* Ge3SnSeTe3 (P4/mmm): DFT (r2SCAN) unit cell volume 217.4 Å³, number of atoms in the cell 8, volume per atom 27.18 Å³
* YSc2InN (P4/mmm): DFT-PBEsol cell volume 93.55 Å³, number of formula units Z 1